Computed values

At the DFT (r2SCAN) level, Sr4Au3Bi (space group I4/mmm, #139) shows a width of the hyperbolic region of 0.00 eV and an average imaginary part of the interband relative permittivity (800–2500 nm) of 11. At the DFT (r2SCAN) level, Ba3Zn2In3 (space group C2/m, #12) shows a width of the hyperbolic region of 0.00 eV and an average imaginary part of the interband relative permittivity (800–2500 nm) of 33.